According to HSE06, Al on Ge's site in BaGeSi3O9 (P-6c2) (remark: further charges may be stable) has an acceptor ionization energy (-1/0) of 0.80 eV and a (-1/0) acceptor level below the conduction band of 5.20 eV.
According to r²SCAN+rVV10, AlB<sub>2</sub>(0001) [P6/mmm] deposited on Mg<sub>2</sub>Sn(111) [Fm-3m] (remark: this method failed a lab check: work of separation) has a W<sub>sep</sub> of 1.05 J/m^2.
At the r2SCAN level, LiNaSe (Pnma) shows an energy above the convex hull of 0.0 meV atom⁻¹, an E<sub>coh</sub> of 3.09 eV per atom and a mass density of 3.09 g/cm³.
At the r²SCAN+U level, NiMg<sub>30</sub>CaO<sub>32</sub> (P4/mmm) shows a conduction-band effective mass along c of 29 m₀.
At the vdW-DF3-opt2 level, Mn<sub>2</sub>SrAs<sub>2</sub> (P-3m1) shows an E<sub>form</sub> of -0.56 eV per atom.
According to r2SCAN, Au<sub>2</sub>RhY<sub>8</sub> (C2/m) has a nearest-neighbour Y–Au distance of 2.85 Å and a nearest-neighbour Y–Rh distance of 2.92 Å.
According to HSE06, Cu3N (Pm-3m) (+0.75% biaxial strain in the (001) plane) has a min. optical phonon freq. at Γ (imag. as negative) of 105.1 cm-1.
At the r2SCAN level, AuCu<sub>2</sub>V (P4/mmm) shows a mass density of 11.01 g/cm³, a decomposition energy (negative if stable) of 150 meV atom⁻¹, an E<sub>coh</sub> of 3.90 eV per atom and a DOS at E<sub>F</sub> of 0.62 per eV per atom.
According to r²SCAN + spin-orbit coupling, holes in HoNiSb (F-43m) (remark: The undoped crystal's own electrons and holes change the coefficient by 10 μV/K or more up to 10¹⁹ per cm³ at 600 K and up to 10²⁰ at 900 K, and the second set's often at heavier doping and lower temperature too. Those values hang on the gap, and on giving electrons and holes the same relaxation time. In the DFT code and without spin-orbit coupling, HSE06 gives these bands a gap of 0.44 eV) has a S (900 K, doping 1e+18 cm⁻³) of 36 uV/K, a S (900 K, doping 1e+19 cm⁻³) of 108 uV/K, a S (900 K, doping 1e+20 cm⁻³) of 227 uV/K and a S (900 K, doping 1e+21 cm⁻³) of 95 uV/K.
At the r²SCAN+rVV10 level, Al(111) [Fm-3m] deposited on MgMoN<sub>2</sub>(0001) [P6<sub>3</sub>/mmc] shows a shortest nearest-neighbour distance across the interface of 2.96 Å and an interface dipole potential step ΔV of 0.80 eV.
According to r2SCAN, Cs<sub>3</sub>P<sub>6</sub>N<sub>11</sub> (P4<sub>1</sub>32) has a Cs root mean square displacement (1D RMSD) at 298 K of 0.121 Å, a P root mean square displacement (1D RMSD) at 298 K of 0.060 Å and a N root mean square displacement (1D RMSD) at 298 K of 0.076 Å.
According to r2SCAN, Zn<sub>2</sub>Pt<sub>3</sub>Sc (P4/mmm) has a free-carrier plasma frequency of 4.66 eV, an RMS Fermi velocity of 6.39 ×10⁵ m/s, a figure of merit ρ<sub>0λ</sub> of 16.1 ×10⁻¹⁶ Ω m², a minimum plasma frequency of 4.51 eV, a Drude plasma energy (maximum over directions) of 4.95 eV and a ρλ along the most favorable axis of 15.4 ×10⁻¹⁶ Ω m².
At the r2SCAN level, InSc<sub>4</sub>C<sub>2</sub>S (P-6m2) shows a L* of 69, an a* value of 0.00, a CIELAB b* of 3 and a colour coordinate C* (CIELAB) of 3.
At the r2SCAN level, Sn<sub>2</sub>Nb<sub>4</sub>Ta<sub>5</sub> (P-1) shows an E<sub>form</sub> of -0.02 eV per atom.
According to r²SCAN with HSE06 band edges, a Mg dopant on an Al site in AlGaO<sub>3</sub> (R32) has an acceptor ionization energy (-1/0) of 1.19 eV and a (-1/0) acceptor level below the conduction band of 4.84 eV.
According to PET-OMat-S (machine-learned potential), NbW<sub>2</sub>VSi<sub>4</sub> (Pmm2) (remark: doubtful: it relaxed to a cell whose proportions differ from the given one's by over 8%) has a min. optical phonon freq. at Γ (imag. as negative) of 63.51 cm-1.